DFT results

* Ca$_2$AgSbS$_4$ (P2/m): MACE-MPA-0 (machine-learned potential) unit cell volume 182.6 Å³, number of atoms in the cell 8
* gadolinium neodymium nickel phosphide GdNdNi$_{12}$P$_7$ (P$\bar{6}$): PBE+U volume of the conventional unit cell (Z = 1) 265.0 Å³
* KAsSe2 (Cc): DFT (PBE) volume of the unit cell 1098 Å³, number of formula units Z 8
* PbZrNSb (P3m1): PET-OMat-S (machine-learned potential) volume of the conventional unit cell 97.69 Å³, number of atoms in the cell 4, volume per atom 24.42 Å³
* Ba-Au-Sn compound Ba$_2$AuSn (P4/mmm): DFT (r2SCAN) unit cell volume 138.9 Å³, number of atoms in the cell 4
* Tl2SiTeO6 (R3): r²SCAN+rVV10 volume of the conventional unit cell (hexagonal axes, Z = 3) 475.2 Å³, volume per atom 15.84 Å³
* beta-SO3 (P21/c): DFT (r2SCAN) unit cell volume 222.7 Å³, number of formula units Z 4
* Cu$_2$SiS$_3$ (Imm2): HSE12 unit cell volume 213.7 Å³, number of formula units Z 2, volume per atom 17.80 Å³
* thallium copper oxide TlCuO (Cmcm): DFT (r2SCAN) conventional cell volume 227.6 Å³, number of atoms in the cell 12, volume per atom 18.97 Å³
* UCu2Si2 (P4/nmm): DFT (PBEsol) unit cell volume 152.0 Å³, number of formula units Z 2
* Sr$_2$Pt$_4$Si$_3$Sb (P$\bar{4}$m2): DFT (r2SCAN) volume of the unit cell (10 atoms) 195.5 Å³, volume per atom 19.55 Å³
* Ag$_2$MgSiSe$_4$ (I$\bar{4}$): r²SCAN+rVV10 volume of the unit cell 395.8 Å³, number of atoms in the cell 16